Calculated properties

Calculations on glassy Al<sub>2</sub>O<sub>3</sub>-SiO<sub>2</sub>-ZrO<sub>2</sub>-SrO (29 mol% Al<sub>2</sub>O<sub>3</sub>, 19.4 mol% ZrO<sub>2</sub> and 15.5 mol% SrO, balance SiO<sub>2</sub>) with r2SCAN (remark: a learned potential made the glass) yield a static dielectric constant of 8.782.
With r2SCAN+rVV10, we obtain for Pn-3m SiC2N4(100) on F-43m YNiSb(110), fit 2 a shortest distance across of 1.98 Å.
With r2SCAN with HSE06 band edges, we obtain for the point defect V<sub>F</sub> in KBOF<sub>2</sub> (P2<sub>1</sub>/c, no. 14) (Wyckoff position 4e (0.49, 0.65, 0.07), at the chemical potential limit most favorable to the defect) (remark: further charges may be stable) a formation energy with Fermi level in mid gap of 0.12 eV.
With r2SCAN, we obtain for BaTm2O4 (Pnma) a strongest infrared line of 257 cm-1, a strongest infrared line's intensity of 1889 km/mol, a total infrared intensity of 5433 km/mol and a highest polar longitudinal frequency of 584 cm-1.
With r2SCAN+rVV10, we obtain for P63/m Si3N4(10-10) on Fm-3m PbSe(111) a work of separation of 1.54 J/m², a shortest distance across of 2.21 Å and an interface dipole of 2.14 eV.
Calculations on InAl<sub>2</sub>PAs<sub>2</sub> (I-4m2, no. 119) (at 1 GPa) with PBEsol yield a lowest optical phonon at the zone centre (negative if imaginary) of 60.71 cm⁻¹, a mean lattice thermal conductivity at 300 K of 16.67 W/(m K), a lattice thermal conductivity across the c axis at 300 K of 19.45 W/(m K) and a mean lattice thermal conductivity at 300 K with a single isotope of each element of 16.70 W/(m K).
With r2SCAN, we obtain for IrNiSi<sub>4</sub> (R-3m, no. 166) (+1.6% strain along [0001], no Poisson relaxation) a theoretical band gap of 0.0 eV.
With r2SCAN with HSE06 band edges, we obtain for the point defect Be<sub>Al</sub> in calcium titanate-type MgAl<sub>2</sub>O<sub>4</sub> (remark: further charges may be stable) a zero phonon line (electron capture at charge 0) of 5.24 eV, a relaxation energy (electron capture at charge 0) of 1.50 eV, a mean phonon energy (electron capture at charge 0) of 80 meV, a lower bound on the Huang Rhys factor (electron capture at charge 0) of 18.7, a classical barrier to nonradiative capture (electron capture at charge 0) of 2.33 eV and an emission peak if radiative (electron capture at charge 0) of 3.74 eV.
Calculations on BaCu4O4 (P4/nbm) with r2SCAN (remark: the magnetic order is undecided) yield a net magnetic moment of 0.2 μB per atom.
Calculations on CsNiInF<sub>6</sub> (Imma, no. 74) with r2SCAN+U shifted to the HSE06 gap yield a refractive index at long wavelengths of 1.49, an electronic permittivity of 2.22, a refractive index at 589 nm of 1.50, a birefringence at long wavelengths of 0.017, a birefringence at 589 nm of 0.018 and a Abbe number of 67.
With r2SCAN, we obtain for K<sub>2</sub>MoO<sub>2</sub>(P<sub>2</sub>O<sub>7</sub>) (C2/c, no. 15) (temp. 300 K) a median speed (heat carriers along the worst direction) of 1.6 km/s and a median lifetime (heat carriers along the worst direction) of 4.6 ps.
With r2SCAN, we obtain for MgGa<sub>2</sub>O<sub>4</sub> (P4<sub>1</sub>22, no. 91) a bulk over shear modulus of 1.95, a longitudinal sound speed of 7.88 km/s, a transverse sound speed of 4.35 km/s, a mean sound speed of 4.85 km/s, a Debye temperature of 668 K and a minimum lattice thermal conductivity of 2.0 W/(m K).
With r2SCAN, we obtain for VRh<sub>2</sub>Zn (P4/mmm, no. 123) a permittivity at 633 nm (ε1) of 4.5 and a permittivity at 633 nm (ε2) of 36.
With r2SCAN, we obtain for the (10-11) surface of Y2Co7 (R-3m) (ending in Co over Y) a work function of 3.2 eV.
With LDA, we obtain for Ti<sub>2</sub>Co<sub>4</sub>AgIr (P4/mmm, no. 123) a theoretical band gap of 0.0 eV.
With r2SCAN+rVV10, we obtain for Cs₂CeAg₂Te₄ (C2/m) a mean Bader charge (Cs) of 0.76 e, a mean Bader charge (Ag) of 0.10 e, a mean Bader charge (Ce) of 1.70 e and a mean Bader charge (Te) of -0.85 e.
With HSE06, we obtain for the point defect V<sub>Sn</sub> in BiSnSbO<sub>6</sub> (P312, no. 149) a transition level above valence band (-1/-4) of 1.05 eV and a transition level below conduction band (-1/-4) of 2.39 eV.
Calculations on LaMgSn (P63/mmc) with r2SCAN yield a unscreened plasma energy of free electrons of 2.97 eV, a least unscreened plasma energy over polarisations of 2.62 eV, a lowest plasmon of 12.59 eV, a sunlight absorbed by an opaque piece of 48 %, a daylight through a 10 nm film of 32 % and a width of hyperbolic range of 0.00 eV.
With r2SCAN+rVV10, we obtain for Cu<sub>16</sub>Hg<sub>7</sub>RuSi<sub>8</sub>Te<sub>24</sub>S<sub>8</sub> (Cm, no. 8) a density of 6.32 g/cm³, an energy above competing phases of 84 meV/atom and a cohesive energy of 3.32 eV/atom.
Calculations on Zn4TeSe3 (I-42m) (bands: hse06, direction: fastest, kelvin: 300, field: 100, length: 50) with ensemble Monte Carlo (on r2SCAN's valleys corrected by HSE06) yield a maximum drift velocity of electrons of 1.70 10⁷ cm/s, a field at which electrons reach 90% of their maximum velocity of 19 kV/cm, a field at the electrons' peak velocity of 25 kV/cm, a fall of the electrons' velocity between the field of its maximum and twice that field of 29 %, a drift velocity of electrons at 100 kV/cm of 0.85 10⁷ cm/s and a mean energy of electrons at 100 kV/cm of 1.006 eV.
With AM05, we obtain for Hf<sub>2</sub>TaNbCr<sub>8</sub> (P-4m2, no. 115) a formation energy of -0.1 eV per atom.
With SevenNet-0 (machine-learned potential), we obtain for Ba<sub>2</sub>IrNiO<sub>6</sub> (Fm-3m, no. 225) a bulk modulus of 113 GPa.
Calculations on Pb6CdSTe6 (R3m) with PBEsol yield a hole mass (harmonic mean over directions) of 0.171 m_e, a shear modulus (Hill average) of 21.43 GPa, a Young's modulus (Hill average) of 55.98 GPa, an elastic constant C11 of 75.27 GPa and an elastic constant C12 of 32.30 GPa.
Calculations on a (110)-oriented surface of Heusler TaNi<sub>2</sub>Al (8.4 Å thick film) with HSE06 (remark: doubtful: it includes the strain energy of another functional's geometry) yield a surface energy of 2.2 J/m².
Calculations on calcite-type FeBO<sub>3</sub> (R-3c, no. 167) with LAK yield a formation energy of -2.2 eV per atom.
Calculations on Mg8S6TeSe (I-42m) with r2SCAN yield a mean electron effective mass of 0.31 electron masses.
With r2SCAN, we obtain for Pd<sub>3</sub>PtAl<sub>3</sub>Si (R3, no. 146) a shear modulus of 72.9 GPa, a Young's modulus of 193 GPa, a Poisson ratio of 0.32, a density of 9.07 g/cm³, a hydrostatic bulk modulus of 179 GPa and a universal anisotropy index of 0.09.
Calculations on Ca<sub>3</sub>In<sub>12</sub>Sn (P4/mmm, no. 123) with r2SCAN yield a resistivity times mean free path along worst axis of 23.4 ×10⁻¹⁶ Ω m².
Calculations on a (215)-oriented surface of Ta<sub>3</sub>Mo<sub>4</sub>Re<sub>2</sub>Fe (P4/mmm, no. 123) with r2SCAN yield a surface energy of 3.3 J/m².
Calculations on a (11-1)-oriented surface of BaGa<sub>2</sub>Si<sub>2</sub>O<sub>8</sub> (C2/c, no. 15) (outermost layer GaSi, subsurface 2 O, from the bulk band edges) with HSE06 yield a surface ionization energy of 8.0 eV.
With r2SCAN, we obtain for Ta<sub>5</sub>Mo<sub>3</sub> (C2/m, no. 12) a states at the Fermi level per eV per atom of its element (Ta 5d) of 0.68 and a states at the Fermi level per eV per atom of its element (Mo 4d) of 0.55.
With r2SCAN+rVV10, we obtain for CoGa<sub>3</sub> (001) (P4<sub>2</sub>/mnm)/CdS (10-10) (P6<sub>3</sub>mc) a shortest distance across of 2.31 Å and an interface dipole of 0.0157 eV.